tetragonal thallium cadmium tin telluride (Tl₂CdSnTe₄) (I4̄2m)
functional: HSE06 with spin-orbit coupling where it matters, averaged at 300 K, over all directions
direction-averaged hole mass from HSE06: 0.49 m0

MgSn2O5 (Cmcm), carriers: holes
functional: HSE06 with spin-orbit coupling where it matters, averaged at 300 K, over all directions
direction-averaged hole mass from HSE06: 1.62 m0

tetragonal yttrium silver telluride (YAgTe₂) (P4̄2₁m)
functional: HSE06 with spin-orbit coupling where it matters, averaged at 300 K, over all directions
direction-averaged hole mass from HSE06: 0.37 m0

trigonal ordered Cd₀.₂Zn₀.₈Te (P3m1)
functional: HSE06 with spin-orbit coupling where it matters, averaged at 300 K, over all directions
direction-averaged hole mass from HSE06: 0.42 m0

orthorhombic magnesium beryllium telluride (MgBe₃Te₄) (Pmn2₁), carriers: holes
functional: HSE06 with spin-orbit coupling where it matters, averaged at 300 K, over all directions
direction-averaged hole mass from HSE06: 0.48 m0